{"formula": "rhombohedral SnSiO3", "sg": "No. 148", "xc": "r²SCAN+rVV10", "lattice vibrational free energy at 50 K [meV atom⁻¹]": 85, "lattice vibrational free energy at 100 K [meV atom⁻¹]": 83, "lattice vibrational free energy at 200 K [meV atom⁻¹]": 76, "lattice vibrational free energy at 298 K [meV atom⁻¹]": 63, "lattice vibrational free energy at 600 K [meV atom⁻¹]": -9, "lattice vibrational free energy at 1000 K [meV atom⁻¹]": -157}
{"formula": "tetragonal CoSr2O2Cl2", "sg": "No. 139", "xc": "r²SCAN+U", "lattice vibrational free energy at 50 K [meV atom⁻¹]": 40, "lattice vibrational free energy at 100 K [meV atom⁻¹]": 37, "lattice vibrational free energy at 200 K [meV atom⁻¹]": 21, "lattice vibrational free energy at 298 K [meV atom⁻¹]": -5, "lattice vibrational free energy at 600 K [meV atom⁻¹]": -125, "lattice vibrational free energy at 1000 K [meV atom⁻¹]": -343}